Calculated properties

r2SCAN gives PtGaTaO6 (P4_2nm, tetragonal) a stiffness matrix element C11 of 297 GPa, a stiffness matrix element C12 of 227 GPa, a stiffness matrix element C13 of 173 GPa, a stiffness matrix element C33 of 466 GPa, a stiffness matrix element C44 of 106 GPa and a stiffness matrix element C66 of 213 GPa.
r2SCAN gives Mg2Co2In (Immm, orthorhombic) a stiffness matrix element C11 of 165 GPa, a stiffness matrix element C12 of 78.5 GPa, a stiffness matrix element C13 of 21.1 GPa, a stiffness matrix element C22 of 173 GPa, a stiffness matrix element C23 of 38.4 GPa and a stiffness matrix element C33 of 115 GPa.
r2SCAN gives Ir2VTe6 (C2/m) a stiffness matrix element C44 of 39.4 GPa, a stiffness matrix element C55 of 46.8 GPa, a stiffness matrix element C66 of 41.4 GPa, a stiffness matrix element C15 of 9.0 GPa, a stiffness matrix element C25 of -5.0 GPa and a stiffness matrix element C35 of 10.9 GPa.
r2SCAN predicts that LaTiAsO2 (Cmcm) has a stiffness matrix element C44 of 65.8 GPa, a stiffness matrix element C55 of 91.4 GPa and a stiffness matrix element C66 of 77.4 GPa.
r2SCAN gives Y2(CN2)3 (R-3c) a stiffness matrix element C11 of 79.3 GPa, a stiffness matrix element C12 of 55.6 GPa, a stiffness matrix element C13 of 74.2 GPa, a stiffness matrix element C33 of 277 GPa, a stiffness matrix element C44 of 22.5 GPa and a stiffness matrix element C14 of 2.2 GPa.
r2SCAN predicts that Sr3Ni4Zn2 (C2/m, monoclinic) has a stiffness matrix element C44 of 34.2 GPa, a stiffness matrix element C55 of 15.5 GPa, a stiffness matrix element C66 of 20.0 GPa, a stiffness matrix element C15 of -10.8 GPa, a stiffness matrix element C25 of 2.7 GPa and a stiffness matrix element C35 of -4.3 GPa.
r2SCAN gives MgZn2O3 (Imm2, orthorhombic) a stiffness matrix element C11 of 224 GPa, a stiffness matrix element C12 of 75.4 GPa, a stiffness matrix element C13 of 127 GPa, a stiffness matrix element C22 of 220 GPa, a stiffness matrix element C23 of 127 GPa and a stiffness matrix element C33 of 166 GPa.
r²SCAN+rVV10 predicts that CdAl2Cl8 (Pc, monoclinic) has a stiffness matrix element C11 of 33.1 GPa, a stiffness matrix element C12 of 8.8 GPa, a stiffness matrix element C13 of 9.6 GPa, a stiffness matrix element C22 of 17.1 GPa, a stiffness matrix element C23 of 8.5 GPa and a stiffness matrix element C33 of 25.7 GPa.
r²SCAN+U predicts that Na2CoCl4 (Pnma, orthorhombic) has a stiffness matrix element C44 of 9.1 GPa, a stiffness matrix element C55 of 9.4 GPa and a stiffness matrix element C66 of 7.6 GPa.
r2SCAN predicts that ZnBeSe2 (Pna2_1, orthorhombic) has a stiffness matrix element C44 of 34.7 GPa, a stiffness matrix element C55 of 33.8 GPa and a stiffness matrix element C66 of 40.9 GPa.
r²SCAN+U predicts that SrFeAlO4 (I-4, tetragonal) has a stiffness matrix element C11 of 141 GPa, a stiffness matrix element C12 of 56.4 GPa, a stiffness matrix element C13 of 45.9 GPa, a stiffness matrix element C33 of 43.8 GPa, a stiffness matrix element C44 of 26.9 GPa and a stiffness matrix element C66 of 24.8 GPa.
r2SCAN predicts that ZrIrSi (P-62m, hexagonal) has a stiffness matrix element C11 of 395 GPa, a stiffness matrix element C12 of 143 GPa, a stiffness matrix element C13 of 142 GPa, a stiffness matrix element C33 of 353 GPa and a stiffness matrix element C44 of 113 GPa.